Computed values

Task: estimate the HSE06 hybrid DFT result for a-Si17Te25.7Se57.3 (at.%) (remark: a learned potential made the glass).
Answer: computed gap without tail states 1.911 eV

Q: What does HSE06 hybrid DFT give for a-Ge15As34Te51 (at.%) (remark: a learned potential made the glass)?
A: The computed gap without tail states is 1.401 eV.